Computed values

LaMg2CrH8 in P-3m1 by r2SCAN → volume 9.5 Å³/atom
Ti$_{2}$TaIr in P4$_{2}$/mmc by PBEsol → volume 15.7 Å³/atom
Li₃LuSb₂ in P3̄m1 by r2SCAN → volume 20.6 Å³/atom
Fe$_{13}$Ga$_{3}$ in Amm2 by r2SCAN → volume 12.1 Å³/atom
GdInO$_{2}$ in C2/m by r2SCAN → volume 16.5 Å³/atom
Na$_{2}$VS$_{2}$F in C2/m, at 16 GPa by MACE-MPA-0 (machine-learned potential) → volume 13.4 Å³/atom
Ru$_{2}$Co$_{2}$Ni in P2/m, -2% equibiaxial strain in (001) by r2SCAN → volume 11.8 Å³/atom
BaCuBe$_{12}$ in Fm$\bar{3}$c by r2SCAN → volume 11.1 Å³/atom
ScInCl$_{4}$Br$_{2}$ in C2 by PET-OMAD-S+D3(BJ) (machine-learned potential) → volume 25.9 Å³/atom
V$_{6}$Si$_{4}$O$_{17}$ in P1 by r2SCAN+U → volume 12.1 Å³/atom
Mn$_{4}$Rh$_{4}$Bi$_{3}$Sb in P$\bar{4}$3m by r2SCAN → volume 20.0 Å³/atom
WVGe in P4/nmm by r2SCAN → volume 14.5 Å³/atom